{"formula": "Cd2(SO4)(OH)2", "sg": "#15", "case": "Li_Cd", "xc": "r2SCAN with HSE06 band edges", "remark": "further charges may be stable", "ε(0/-1) − Ev [eV]": 1.61, "Ec − ε(0/-1) [eV]": 2.96}
{"formula": "β-Si3N4", "case": "Ge_Si-O_N", "xc": "DFT (r2SCAN)", "ε(+1/-1) − Ev [eV]": 2.29}
{"formula": "orthorhombic As2O5", "case": "C_O, Wyckoff position 4a (0.21, 0.22, 0.25)", "xc": "r2SCAN with HSE06 band edges", "remark": "further charges may be stable", "ε(0/-2) − Ev [eV]": 3.13, "Ec − ε(0/-2) [eV]": 0.64}
{"formula": "Sr3Al3Ge2SbO14", "sg": "#150", "case": "Si_Sb", "xc": "DD-RSH-CAM", "ε(0/-1) − Ev [eV]": 3.21, "Ec − ε(0/-1) [eV]": 4.38}
{"formula": "Y3ScO6", "sg": "#148", "case": "F_O, frac. coords [0.03, 0.21, 0.4], Wyckoff symbol 18f", "xc": "hybrid DFT (HSE06)", "ε(+1/0) − Ev [eV]": 5.54, "Ec − ε(+1/0) [eV]": 0.65, "ε(0/-1) − Ev [eV]": 5.75, "Ec − ε(0/-1) [eV]": 0.43}
{"formula": "ZnAs2", "sg": "#14", "case": "V_Zn, Wyckoff 4e, x = 0.08, y = 0.25, z = 0.39", "xc": "r2SCAN with HSE06 band edges", "remark": "further charges may be stable", "ε(0/-1) − Ev [eV]": 0.16, "Ec − ε(0/-1) [eV]": 0.76, "ε(-1/-2) − Ev [eV]": 0.54, "Ec − ε(-1/-2) [eV]": 0.38}
{"formula": "spinel Y2MgS4", "sg": "Fd-3m", "case": "Zr on Y's site", "xc": "r2SCAN with HSE06 band edges", "remark": "further charges may be stable", "ε(+1/0) − Ev [eV]": 2.21, "Ec − ε(+1/0) [eV]": 0.57}
{"formula": "Al4GeO8", "sg": "C2/m", "case": "interstitial Ge", "xc": "DD-RSH-CAM", "remark": "further charges may be stable", "ε(+4/+2) − Ev [eV]": 2.90, "Ec − ε(+4/+2) [eV]": 5.24, "ε(+2/0) − Ev [eV]": 5.27, "Ec − ε(+2/0) [eV]": 2.87}
{"formula": "ScAlCO", "sg": "#186", "case": "N_C", "xc": "r2SCAN with HSE06 band edges", "remark": "further charges may be stable", "ε(+1/0) − Ev [eV]": 2.15, "Ec − ε(+1/0) [eV]": 0.02}
{"formula": "Sr2CoTaO6", "sg": "#225", "case": "V_O", "xc": "r2SCAN with HSE06 band edges", "remark": "further charges may be stable", "ε(+2/+1) − Ev [eV]": 1.87, "Ec − ε(+2/+1) [eV]": 2.11, "ε(+1/0) − Ev [eV]": 3.08, "Ec − ε(+1/0) [eV]": 0.90}
{"formula": "Ba4TiSb4", "sg": "#137", "case": "Ti_i", "xc": "r2SCAN+rVV10 with HSE06 band edges", "ε(+3/+2) − Ev [eV]": 0.02, "Ec − ε(+3/+2) [eV]": 1.07, "ε(+2/+1) − Ev [eV]": 0.76, "Ec − ε(+2/+1) [eV]": 0.33, "ε(+1/0) − Ev [eV]": 0.99, "Ec − ε(+1/0) [eV]": 0.09}
{"formula": "AlSiP3", "sg": "#62", "case": "Se_P, Wyckoff site 4c, atomic coordinates 0.11, 0.25, 0.09", "xc": "r2SCAN with HSE06 band edges", "ε(+1/0) − Ev [eV]": 0.86, "Ec − ε(+1/0) [eV]": 0.01}
{"formula": "Li2B6O9F2", "sg": "#9", "case": "O_i", "xc": "DD-RSH-CAM", "ε(+2/+1) − Ev [eV]": 0.39, "Ec − ε(+2/+1) [eV]": 10.91, "ε(+1/0) − Ev [eV]": 4.08, "Ec − ε(+1/0) [eV]": 7.21, "ε(0/-1) − Ev [eV]": 5.19, "Ec − ε(0/-1) [eV]": 6.10}
{"formula": "Pa3Rh3Sb4", "sg": "I-43d", "case": "Te on Sb's site", "xc": "hybrid DFT (HSE06)", "remark": "further charges may be stable", "ε(+1/0) − Ev [eV]": 0.53, "Ec − ε(+1/0) [eV]": 0.38}
{"formula": "RbIn5S8", "sg": "#12", "case": "F_S, atomic position 4i: 0.33, 0, 0.02", "xc": "hybrid DFT (HSE06)", "remark": "further charges may be stable", "ε(+1/0) − Ev [eV]": 2.33, "Ec − ε(+1/0) [eV]": 0.00}
{"formula": "zinc-blende GaN", "case": "Fe_Ga", "measured": "GaN (P63mc): defect level below the conduction band = 0.58 eV (for Fe, acceptor, Ga site, trap E3, DLTS activation energy), defect level below the conduction band = 0.58 eV (for Fe, acceptor, Ga site, electron trap E3, DLTS)", "xc": "hybrid DFT (HSE06)", "ε(+1/0) − Ev [eV]": 0.19, "Ec − ε(+1/0) [eV]": 2.82, "ε(0/-1) − Ev [eV]": 2.79, "Ec − ε(0/-1) [eV]": 0.21}
{"formula": "BaZr(BO3)2", "sg": "#148", "case": "V_B", "xc": "hybrid DFT (HSE06)", "remark": "further charges may be stable", "ε(+2/+1) − Ev [eV]": 1.07, "Ec − ε(+2/+1) [eV]": 4.98, "ε(+1/-1) − Ev [eV]": 2.19, "Ec − ε(+1/-1) [eV]": 3.86, "ε(-1/-3) − Ev [eV]": 2.63, "Ec − ε(-1/-3) [eV]": 3.43}
{"formula": "ordered CdSiAs0.5P1.5", "sg": "#5", "case": "Nb_Si", "xc": "DD-RSH-CAM", "ε(+1/0) − Ev [eV]": 0.64, "Ec − ε(+1/0) [eV]": 1.29, "ε(0/-1) − Ev [eV]": 1.49, "Ec − ε(0/-1) [eV]": 0.44}
{"formula": "Ca3Al2O6", "sg": "I4/mmm", "case": "O vacancy, site 8g at 0 0.5 0.08", "xc": "DD-RSH-CAM", "ε(-1/-2) − Ev [eV]": 5.38, "Ec − ε(-1/-2) [eV]": 0.50}
{"formula": "ordered Ba0.75Sr0.25O", "sg": "#65", "case": "K_Ba, Wyckoff position 2a (0, 0, 0)", "xc": "hybrid DFT (HSE06)", "remark": "further charges may be stable", "ε(0/-1) − Ev [eV]": 0.00, "Ec − ε(0/-1) [eV]": 3.40}
{"formula": "CsTaB2O6", "sg": "#31", "case": "Cs_i", "xc": "r2SCAN with HSE06 band edges", "remark": "further charges may be stable", "ε(+1/0) − Ev [eV]": 4.48, "Ec − ε(+1/0) [eV]": 0.45}
{"formula": "MoO3", "sg": "Pna21", "case": "Mo vacancy", "xc": "hybrid DFT (HSE06)", "remark": "further charges may be stable", "ε(+2/+1) − Ev [eV]": 0.88, "Ec − ε(+2/+1) [eV]": 2.19, "ε(+1/0) − Ev [eV]": 1.34, "Ec − ε(+1/0) [eV]": 1.73, "ε(0/-2) − Ev [eV]": 1.43, "Ec − ε(0/-2) [eV]": 1.65}
{"formula": "wurtzite-derived BeSiN2", "case": "H_i", "xc": "hybrid DFT (HSE06)", "ε(+1/-1) − Ev [eV]": 3.92, "Ec − ε(+1/-1) [eV]": 2.58}
{"formula": "sulvanite (Cu3VS4)", "case": "Cl_S", "xc": "hybrid DFT (HSE06)", "ε(+1/0) − Ev [eV]": 0.36, "Ec − ε(+1/0) [eV]": 1.67, "ε(0/-1) − Ev [eV]": 1.50, "Ec − ε(0/-1) [eV]": 0.54}